First-principles data

[r²SCAN+rVV10] C₁₁H₁₀Cu₂I₂N₂S in P1̄, no. 2: 1L electron affinity = 2.20 eV, vertical distance between the top and bottom atoms of a layer = 10.70 angstrom, bulk interlayer spacing = 7.84 angstrom, shortest interlayer contact = 2.33 angstrom